* NaMn(SO$_4$)$_2$ in C2/m: r²SCAN+U V/N 12.2 A^3/atom
* 6H-CdI2 in P3m1: r²SCAN+rVV10 energy above the convex hull 0.0 meV/atom, cohesion energy 2.12 eV atom⁻¹, mass per unit volume 5.65 g/cm3, SOC-corrected formation energy -0.696 eV atom⁻¹; vs experiment: CdI2 (CdI2 type, P-3m1): cohesive energy 126 kcal/mol, or 1.821 eV per atom; CdI2 (phase not stated): formation enthalpy -48.6 kcal/mol (298 K); CdI2 (α (C6), P-3m1): density 5.67 g/cm³
* LaCuO$_3$ in R$\bar{3}$c, uniaxial strain ε = +1.2% along [11$\bar{2}$0]: DFT-r2SCAN DOS near E$_F$ (about ±0.2 eV) 0.253 states/eV per atom, strain energy 0.700 meV/atom, tension-positive uniaxial stress 1.677 GPa
* VAl in Pmma: DFT-r2SCAN interband contribution to ε$_2$ at 3 eV 16, interband contribution to ε$_2$ at 5 eV 10
* Rb$_2$MnSnBr$_6$ in Fm$\bar{3}$m: r²SCAN+U+rVV10 shifted to the HSE06 gap long-wavelength index of refraction 2.02, optical permittivity ε$_{opt}$ 4.07, refractive index n (λ = 589 nm) 2.14, Abbe number V$_d$ 9.4, photon energy at which the direct absorption coefficient reaches 1 μm⁻¹ 3.00 eV, computed absorption edge offset above E$_g$ 0.30 eV
* ordered MgTe$_{0.5}$S$_{0.5}$ in I$\bar{4}$2d: r²SCAN with spin–orbit coupling spin-orbit-induced spin splitting in the valence band 0.00 meV, conduction-band spin splitting Δ$_c$ 0.00 meV
* alpha-triphosphorus pentanitride in C2/c, at 600 kelvin: DFT-r2SCAN force from third-order IFCs as % of that from second-order IFCs at classical thermal displacements 15, four-phonon percentage of the total scattering rate of heat-carrying phonons 33, percentage of lattice thermal conductivity from wave-like tunnelling 21
* NiZrSnSe$_3$ in Cmcm: r²SCAN+rVV10 CIELAB lightness 73, redness (a*) 1, CIE 1976 b* coordinate 6, CIELAB chroma 6
* LiSn$_2$Br$_6$ in Pnnm: r²SCAN+rVV10 unscreened Drude plasma frequency ħω_p 1.64 eV, unscreened plasma energy (minimum over polarisation directions) 0.56 eV, lowest volume plasmon energy E$_p$ 1.03 eV, onset of interband transitions 0.38 eV, width of the transparency window above the plasmon 0.00 eV, solar absorptivity of the opaque material 83 %
* Gd3N2S in P-3m1: DFT-r2SCAN wavelength at the reflectance minimum 610 nm, minimum reflectance of the dip 12 %
* Zr3Cu in Imm2: DFT-r2SCAN reflectivity (450 nm) 58 %, reflectivity (550 nm) 55 %, reflectivity (633 nm) 58 %, reflectivity (650 nm) 59 %
* Ra$_2$In$_2$O$_5$ in Ima2, interstitial Ra (Ra$_{\mathrm{i}}$), Δμ at the growth limit of lowest defect ΔH$_f$: r²SCAN with HSE06 band edges (remark: further charges may be stable) defect formation energy ΔH$_D$,q (q = +1, E$_F$ = E$_V$) 1.37 eV, defect formation energy ΔH$_D$,q (q = 0, E$_F$ = E$_V$) 3.24 eV